DFT results

At the r²SCAN level, Ba6Si2O in P21/c shows a mean net atomic charge of Ba from Bader analysis of 1.07 e, a mean net atomic charge of Si from Bader analysis of -2.19 e and a mean net atomic charge of O from Bader analysis of -1.49 e. According to r²SCAN, PdPt2Ru in P4/mmm has a mean net atomic charge of Ru from Bader analysis of 0.43 e, a mean net atomic charge of Pd from Bader analysis of 0.06 e and a mean net atomic charge of Pt from Bader analysis of -0.24 e. At the r²SCAN level, Ba2F2Se2Zn in P-4m2 shows a mean net atomic charge of Ba from Bader analysis of 1.59 e, a mean net atomic charge of Zn from Bader analysis of 0.76 e, a mean net atomic charge of Se from Bader analysis of -1.12 e and a mean net atomic charge of F from Bader analysis of -0.85 e. According to r²SCAN, CIrMgNi2 in P4/mmm has a mean net atomic charge of Mg from Bader analysis of 1.62 e, a mean net atomic charge of Ni from Bader analysis of 0.05 e, a mean net atomic charge of Ir from Bader analysis of -0.69 e and a mean net atomic charge of C from Bader analysis of -1.04 e. At the r²SCAN level, Pd9Te2Zr in P4/mmm shows a mean net atomic charge of Zr from Bader analysis of 1.84 e, a mean net atomic charge of Pd from Bader analysis of -0.26 e and a mean net atomic charge of Te from Bader analysis of 0.23 e. At the r2SCAN+U level, CaWBO5 in C2/c shows a mean net atomic charge of Ca from Bader analysis of 1.62 e, a mean net atomic charge of W from Bader analysis of 2.92 e, a mean net atomic charge of B from Bader analysis of 2.43 e and a mean net atomic charge of O from Bader analysis of -1.39 e. At the r²SCAN level, Ca2Pd5Zn5 in Pmmm shows a mean net atomic charge of Ca from Bader analysis of 1.43 e, a mean net atomic charge of Pd from Bader analysis of -0.70 e and a mean net atomic charge of Zn from Bader analysis of 0.12 e. At the r2SCAN+rVV10 level, Br4CdK2 in P21 shows a mean net atomic charge of K from Bader analysis of 0.85 e, a mean net atomic charge of Cd from Bader analysis of 0.99 e and a mean net atomic charge of Br from Bader analysis of -0.67 e. At the r²SCAN level, Al12Ca in I4/mmm shows a mean net atomic charge of Ca from Bader analysis of 1.35 e and a mean net atomic charge of Al from Bader analysis of -0.11 e. At the r2SCAN+rVV10 level, Cs2MgS4Si in Fddd shows a mean net atomic charge of Cs from Bader analysis of 0.84 e, a mean net atomic charge of Mg from Bader analysis of 1.66 e, a mean net atomic charge of Si from Bader analysis of 2.67 e and a mean net atomic charge of S from Bader analysis of -1.50 e. At the r²SCAN level, In3N3Nb2Sc4 in C2/c shows a mean net atomic charge of Sc from Bader analysis of 1.58 e, a mean net atomic charge of Nb from Bader analysis of 1.07 e, a mean net atomic charge of In from Bader analysis of -0.93 e and a mean net atomic charge of N from Bader analysis of -1.90 e. At the r²SCAN level, AlFe3V2 in Cmmm shows a mean net atomic charge of V from Bader analysis of 0.87 e, a mean net atomic charge of Fe from Bader analysis of -1.10 e and a mean net atomic charge of Al from Bader analysis of 1.56 e. According to r2SCAN+U+rVV10, CsCaTiCl6 in C2 has a mean net atomic charge of Cs from Bader analysis of 0.90 e, a mean net atomic charge of Ca from Bader analysis of 1.59 e, a mean net atomic charge of Ti from Bader analysis of 1.94 e and a mean net atomic charge of Cl from Bader analysis of -0.74 e. According to r²SCAN, Al2CaIrRh in P4/nmm has a mean net atomic charge of Ca from Bader analysis of 1.44 e, a mean net atomic charge of Rh from Bader analysis of -1.91 e, a mean net atomic charge of Ir from Bader analysis of -3.25 e and a mean net atomic charge of Al from Bader analysis of 1.86 e. At the r²SCAN level, Al6CuLa2Si4 in R-3m shows a mean net atomic charge of La from Bader analysis of 1.43 e, a mean net atomic charge of Cu from Bader analysis of -3.13 e, a mean net atomic charge of Al from Bader analysis of 1.69 e and a mean net atomic charge of Si from Bader analysis of -2.47 e. According to r²SCAN, ScVMn4 in R3m has a mean net atomic charge of Sc from Bader analysis of 1.47 e, a mean net atomic charge of V from Bader analysis of 0.47 e and a mean net atomic charge of Mn from Bader analysis of -0.48 e. According to r2SCAN+rVV10, Cs3Rb2AgCl6 in C2/m has a mean net atomic charge of Cs from Bader analysis of 0.84 e, a mean net atomic charge of Rb from Bader analysis of 0.85 e, a mean net atomic charge of Ag from Bader analysis of 0.63 e and a mean net atomic charge of Cl from Bader analysis of -0.81 e. At the r²SCAN level, B4CrV in P6/mmm shows a mean net atomic charge of V from Bader analysis of 1.35 e, a mean net atomic charge of Cr from Bader analysis of 1.11 e and a mean net atomic charge of B from Bader analysis of -0.61 e. At the r²SCAN level, Ba2N4RbRe in P21 shows a mean net atomic charge of Rb from Bader analysis of 0.78 e, a mean net atomic charge of Ba from Bader analysis of 1.46 e, a mean net atomic charge of Re from Bader analysis of 2.17 e and a mean net atomic charge of N from Bader analysis of -1.47 e. At the r²SCAN level, Cr5Ir6Mn in Immm shows a mean net atomic charge of Cr from Bader analysis of 0.96 e, a mean net atomic charge of Mn from Bader analysis of 0.82 e and a mean net atomic charge of Ir from Bader analysis of -0.93 e. At the r2SCAN+U level, BaNi4O8 in R-3m shows a mean net atomic charge of Ba from Bader analysis of 1.70 e, a mean net atomic charge of Ni from Bader analysis of 1.48 e and a mean net atomic charge of O from Bader analysis of -0.95 e. According to r²SCAN, Ni12P7Y2 in P-3 has a mean net atomic charge of Y from Bader analysis of 1.72 e, a mean net atomic charge of Ni from Bader analysis of 0.09 e and a mean net atomic charge of P from Bader analysis of -0.65 e. According to r2SCAN+U, Cs5Ce2Cl12 in C2/m has a mean net atomic charge of Cs from Bader analysis of 0.88 e, a mean net atomic charge of Ce from Bader analysis of 2.23 e and a mean net atomic charge of Cl from Bader analysis of -0.74 e. According to r²SCAN, AsZr2 in P-62m has a mean net atomic charge of Zr from Bader analysis of 0.95 e and a mean net atomic charge of As from Bader analysis of -1.90 e.